Simulation summary

Compound; Space group; Functional; Remark; Result
SrTiVO5; C2/c; r2SCAN+U; -; "cell volume V 415.0 Å³; number of formula units Z 4; volume per atom 12.97 Å³"
TbCuOS; P4/nmm; r2SCAN; -; cell volume V (Z = 2) 121.6 Å³
PbGe (lead germanide); P3m1; PET-OMAD-S (machine-learned potential); -; cell volume V (Z = 4) 252.5 Å³
Sc-Ir-Co-Al compound ScIrCoAl; I-4m2; HSE12s; -; "cell volume V (8 atoms) 111.7 Å³; volume per atom 13.96 Å³"
Ta2ZrC3 (tantalum zirconium carbide); Immm; SG4; -; "cell volume V (Z = 2) 137.3 Å³; volume per atom 11.44 Å³"
Fe-Ru-Pt compound FeRu3Pt4; I4/mmm; HSE06; "not the ground state; doubtful"; cell volume V (16 atoms) 230.0 Å³
MnRu2As (manganese ruthenium arsenide); Fm-3m; OFR2; -; "cell volume V (16 atoms) 213.6 Å³; volume per atom 13.35 Å³"
Rb-Mg-Bi compound RbMgBi; P4/nmm; PBEsol; -; cell volume V (6 atoms) 210.5 Å³
spinel MgSc2Se4; Fd-3m; r2SCAN; -; "cell volume V 1396 Å³; number of atoms in the cell 56; volume per atom 24.92 Å³"
SnSb2Te4; R-3m; PBE; -; cell volume V (hexagonal axes, Z = 3) 711.9 Å³
Ba3CaCr4O12 (barium calcium chromium oxide); P1; PBE+U; -; "cell volume V 246.4 Å³; number of formula units Z 1; volume per atom 12.32 Å³"
MgGaAlTe4 (magnesium gallium aluminum telluride); I-4; r2SCAN+rVV10; -; "cell volume V 447.9 Å³; number of atoms in the cell 14"